Crystal  Space group  Theory  Maximum thickness-shear-mode (TSM) coupling coefficient k² [%]  max. e31,f (clamped film) [C/m2]  Highest figure of merit for piezoelectric energy harvesting [GPa]
yttrium orthoscandate  P63cm  r2SCAN  0.1  0.14  0.1
CaAl2Sb2O7  R32  r2SCAN  0.4  0.17  0.34
YMgCuP2  P3m1  r2SCAN  23.4  1.63  13.3
Ge2 La6 Mn1 S14  P3  r2SCAN and PBEsol+U  4.2  0.73  3.0
Bi2 O5 Ti1  Cmc21  r2SCAN  5.1  1.64  6.6
Ag1 Al2 Cu1 O4  P-6m2  r2SCAN  0.0  0.02  0
Al2 Ge1 O4  Ama2  r2SCAN  13.2  0.71  6.8
ordered Sr0.5Ca0.5FeAsF  P4mm  r2SCAN and PBEsol+U  0.3  0.16  0.14
Al1 La3 Ni1 S7  P63  r2SCAN and HSE06  19.7  1.38  9.4
ordered Mg0.25Zn0.75Se  P-43m  r2SCAN  0.1  0.06  0.1
O12 Sc4 Ti3  P1  r2SCAN  7.8  1.56  8.1
Be1 Cu2 Se4 Si1  I-42m  r2SCAN  0.6  0.16  0.3
B4 Ba1 S7  Pmn21  r2SCAN  0.5  0.20  0.45